| crystal | symmetry | theory | result |
|---|---|---|---|
| Cu2HfO3 | C2 | r²SCAN | volume of the unit cell 1734 Å³; number of atoms in the cell 144 |
| SiGeO4 | P21 | r²SCAN | volume of the unit cell 184.8 Å³; number of formula units Z 2; volume per atom 15.40 Å³ |
| ScCuS2 | P3m1 | BLYP | volume of the unit cell (4 atoms) 78.03 Å³ |
| LiPbNdIrO6 | P21 | r²SCAN | volume of the unit cell (Z = 2) 246.4 Å³ |
| AgUBr5 | C2/c | r2SCAN+rVV10 | volume of the unit cell 902.2 Å³; number of atoms in the cell 28; volume per atom 32.22 Å³ |
| Na3As | Pm-3m | r2SCAN+SOC | volume of the unit cell 176.9 Å³; number of formula units Z 1 |
| CuFeSiO4 | I-4 | r2SCAN+rVV10 | volume of the unit cell 168.6 Å³; number of formula units Z 2 |
| Li2SnS3 | Cmc2_1 | MACE-MPA-0+D3(BJ) (machine-learned potential) | volume of the unit cell (Z = 4) 510.3 Å³ |